Calculated properties

Within SCAN, RbBeAs (space group P-6m2) is found to have a cell volume V (3 atoms) of 72.91 Å³.

Within HSEsol, perovskite potassium nickel trifluoride (space group #221) is found to have a cell volume V of 62.50 Å³ and a number of formula units Z of 1.